Calculations on PtS (platinum monosulfide) (space group F4̄3m, #216) with SOGGA yield a cell volume V (8 atoms) of 150.3 Å³.
Calculations on the cesium lead oxide Cs₂Pb₂O₃ (space group R3̄m, #166) with r2SCAN meta-GGA yield a cell volume V (hexagonal axes) of 574.9 Å³ and a number of atoms in the cell of 21.
Calculations on NiCo4 (space group I4/mmm) with PET-OMat-S (machine-learned potential) yield a cell volume V of 108.3 Å³, a number of formula units Z of 2 and a volume per atom of 10.83 Å³.
Calculations on the Ta-Nb-W compound Ta₂NbW₅ (space group P4̄m2, #115) with revTPSS yield a cell volume V of 131.0 Å³ and a number of formula units Z of 1.
With r2SCAN+D3(BJ)-ATM, we obtain for ScSb₃Se₄Te₂ (space group Pm, #6) a cell volume V (10 atoms) of 284.9 Å³ and a volume per atom of 28.49 Å³.
With GGA-PBE, we obtain for Ca₂Mn₂SiGe₃ (space group Immm, #71) a cell volume V of 629.4 Å³ and a number of formula units Z of 4.
Calculations on the rhodium telluride Rh₃Te₄ (space group C2/m, #12) with r2SCAN meta-GGA yield a cell volume V (Z = 2) of 310.9 Å³ and a volume per atom of 22.21 Å³.
Calculations on the titanium rhodium arsenide TiRhAs (space group F4̄3m, #216) with r2SCAN meta-GGA yield a cell volume V of 200.8 Å³ and a number of atoms in the cell of 12.
Calculations on the barium zinc fluoride Ba₂ZnF₆ (space group I4/mmm, #139) with PBE0 yield a cell volume V of 276.7 Å³, a number of formula units Z of 2 and a volume per atom of 15.37 Å³.
With r2SCAN meta-GGA, we obtain for W4NiP5 (space group P63/mmc) a cell volume V of 281.0 Å³, a number of formula units Z of 2 and a volume per atom of 14.05 Å³.
With r2SCAN meta-GGA, we obtain for the Nb-Au-Pb compound Nb₆AuPb (space group Pm3̄, #200) a cell volume V of 147.4 Å³ and a number of atoms in the cell of 8.
Calculations on Li (space group Im-3m) with rSCAN yield a cell volume V (2 atoms) of 42.55 Å³.
With r2SCAN meta-GGA, we obtain for the calcium iridium silicide CaIrSi₃ (space group I4mm, #107) a cell volume V of 173.0 Å³ and a number of atoms in the cell of 10.
Calculations on YSc2O4 (space group Cmcm) with r2SCAN meta-GGA yield a cell volume V (Z = 4) of 331.8 Å³ and a volume per atom of 11.85 Å³.
With optPBE-vdW, we obtain for LaB4C4 (space group P-6m2) a cell volume V of 118.2 Å³ and a number of formula units Z of 1.
With PET-MAD-S 1.6+D3(BJ) (machine-learned potential), we obtain for t-hafnium dioxide a cell volume V of 66.09 Å³ and a number of atoms in the cell of 6.
Calculations on the titanium molybdenum tantalum oxide TiMoTaO₆ (space group P3̄1c, #163) with SevenNet-0 (machine-learned potential) yield a cell volume V (18 atoms) of 211.2 Å³.
Calculations on the Sc-Rh-Cu compound Sc₃Rh₄Cu (space group R3̄m, #166) with r2SCAN meta-GGA yield a cell volume V (hexagonal axes, 24 atoms) of 370.4 Å³ and a volume per atom of 15.43 Å³.
With r2SCAN meta-GGA, we obtain for 312 MAX phase Ti₃GeC₂ a cell volume V of 147.2 Å³ and a number of formula units Z of 2.
With LAK, we obtain for wurtzite indium(III) nitride (space group P6₃mc, #186) a cell volume V of 64.90 Å³ and a number of formula units Z of 2.
With r2SCAN+rVV10, we obtain for C₁₂H₂₀Cl₂ORuS (space group P1̄, #2) a cell volume V of 703.0 Å³ and a number of formula units Z of 2.
Calculations on the sodium thallium silver fluoride Na₂TlAgF₆ (space group R3, #146) with HSE06 hybrid DFT yield a cell volume V (hexagonal axes) of 459.9 Å³ and a number of formula units Z of 3.
With WC, we obtain for Au₂HPS₄ (space group P1, #1) a cell volume V of 171.9 Å³ and a number of atoms in the cell of 8.
Calculations on the Au-Co-Sn compound Au₂CoSn (space group Fm3̄m, #225) with GGA-PBEsol (remark: not the ground state) yield a cell volume V (16 atoms) of 266.4 Å³.
With rVV10, we obtain for TeO₂ (tellurium(IV) oxide) (space group Pmc2₁, #26) a cell volume V of 189.7 Å³ and a number of formula units Z of 4.
Calculations on the gold zirconium titanium oxide Au₂ZrTiO₅ (space group P1, #1) with r2SCAN+U yield a cell volume V (72 atoms) of 995.0 Å³.
Calculations on VSi₂ (vanadium disilicide) (space group I4/mmm, #139) with r2SCAN meta-GGA yield a cell volume V (6 atoms) of 75.42 Å³ and a volume per atom of 12.57 Å³.
Calculations on half-Heusler TiNiGe (space group F4̄3m, #216) with r2SCAN+rVV10 yield a cell volume V of 176.6 Å³ and a number of formula units Z of 4.
Calculations on the lanthanum rhodium arsenide LaRh₆As₄ (space group P6̄m2, #187) with r2SCAN meta-GGA yield a cell volume V of 175.2 Å³ and a number of formula units Z of 1.
Calculations on the sodium zinc arsenide NaZnAs (space group P4/nmm, #129) with rSCAN yield a cell volume V of 120.6 Å³ and a number of formula units Z of 2.
With OFR2, we obtain for the hafnium zirconium hydride Hf₃ZrH₈ (space group I4/mmm, #139) a cell volume V of 206.0 Å³, a number of formula units Z of 2 and a volume per atom of 8.583 Å³.
With PET-MAD-S 1.6 (machine-learned potential), we obtain for the yttrium indium nitride YIn₂N₃ (space group P3̄m1, #164) a cell volume V of 79.01 Å³, a number of atoms in the cell of 6 and a volume per atom of 13.17 Å³.